{"compound": "stumpflite (PtSb)", "method": "DFT (PBEsol)", "unit-cell volume (4 atoms) [Å³]": 82.31, "volume per atom [Å³]": 20.58}
{"compound": "ZrTiRu", "space_group": "I4mm", "method": "SOGGA", "volume of the conventional unit cell [Å³]": 98.91, "number of formula units Z": 2}
{"compound": "monoclinic Sr2AgAuO4", "space_group": "C2/m", "method": "MS-PBEl", "unit-cell volume [Å³]": 259.2, "number of formula units Z": 2}
{"compound": "tetragonal La2Pt2O5", "space_group": "P42/m", "method": "DFT (r2SCAN)", "unit-cell volume [Å³]": 255.2, "number of atoms in the cell": 18}